Calculated properties

Task: estimate the r2SCAN result for Mg5Ag (R32, #155).
Answer: electron count per formula unit in the interstitial region 2.83

Q: What does r2SCAN give for Ba6In2N (Fm-3m, #225)?
A: The electron count per formula unit in the interstitial region is 0.34.

Q: What does r2SCAN give for Sc5Ge3 (P63/mcm, #193)?
A: The electron count per formula unit in the interstitial region is 0.20.

Task: estimate the r2SCAN result for CaMg6Zn6 (Immm).
Answer: electron count per formula unit in the interstitial region 0.49

Q: What does r2SCAN+rVV10 give for Sr5Ca5Sb6 (Amm2, #38)?
A: The electron count per formula unit in the interstitial region is 0.66.